Simulation summary

- trigonal CaMgInSiAs (space group P3m1, No. 156): DFT-r2SCAN total spin moment 0.00 μB per formula unit
- tetragonal LuAsO4 (space group I41/a, No. 88): DFT-r2SCAN total spin moment 0.00 μB per formula unit
- NpPN (space group Cmcm): DFT-r2SCAN total spin moment 0.00 μB per formula unit
- orthorhombic Cs2CdS2 (space group Ibam, No. 72): r2SCAN+rVV10 total spin moment 0.00 μB per formula unit
- monoclinic Co2TaTe2 (space group P21/m, No. 11): DFT-r2SCAN (remark: the magnetic order is undecided) total spin moment 0.47 μB per formula unit
- hexagonal ZrCoC (space group P-62m, No. 189): r2SCAN+SOC (remark: other calculations of this phase find no net moment) total spin moment 1.15 μB per formula unit
- cubic Ca6Ni16Ge7 (space group Fm-3m, No. 225): DFT-r2SCAN (remark: the magnetic order is undecided) total spin moment 2.11 μB per formula unit
- orthorhombic Al5As3S3 (space group Pmm2, No. 25): DFT-r2SCAN total spin moment 0.00 μB per formula unit
- Sc13Hf15N29 (space group R3m): r2SCAN+rVV10 total spin moment 0.00 μB per formula unit
- hexagonal CsMgBr3 (space group P63/mmc, No. 194): DFT-r2SCAN total spin moment 0.00 μB per formula unit
- ReWS3Se (space group P3m1): r2SCAN+D3(BJ) (remark: another spin order may be lower) total spin moment 0.88 μB per formula unit
- CePuVN4 (space group P-1): DFT-r2SCAN total spin moment 4.85 μB per formula unit
- LiFe5O8 (space group P4332): DFT-r2SCAN total spin moment 5.00 μB per formula unit
- trigonal Mg2MnF6 (space group P-31m, No. 162): r2SCAN+rVV10 total spin moment 0.00 μB per formula unit
- Cu6CrO8 (space group Fm-3m): r2SCAN+U total spin moment 0.00 μB per formula unit
- tetragonal CdMnTe2 (space group P4/mmm, No. 123): DFT-PBE (remark: not the ground state) total spin moment 4.86 μB per formula unit